First-principles data

r2SCAN with HSE06 band edges gives a Sr antisite on the In site (SrIn) in monoclinic double perovskite Sr$_{2}$InNbO$_{6}$ (in the growth that favours it most) (remark: further charges may be stable) a formation energy with Fermi level in mid gap of 0.45 eV.

r2SCAN with HSE06 band edges gives substitutional Na on the Mg site (NaMg) in orthorhombic Li$_{2}$MgBr$_{4}$ (Cmmm) (in the growth that favours it most) (remark: further charges may be stable) a formation energy with Fermi level in mid gap of 0.16 eV.

r2SCAN+rVV10 with HSE06 band edges gives the Ni interstitial (Ni$_\text{i}$) in cubic InAs (F-43m) (in the growth that favours it most) (remark: further charges may be stable) a formation energy with Fermi level in mid gap of 1.50 eV.

r2SCAN with HSE06 band edges predicts that substitutional Ge on the P site (GeP) in triclinic RuP$_{3}$ (P-1) (site 2i at 0.33 0.08 0.32, in the growth that favours it most) has a formation energy with Fermi level in mid gap of 0.57 eV.